First-principles data

- YBr2F [P63/mmc], Se on Br's site: the study of a defect (r2SCAN+rVV10, against HSE06's band edges) defect's classical barrier to capture 0.99 eV, peak energy of the acceptor's emission 1.99 eV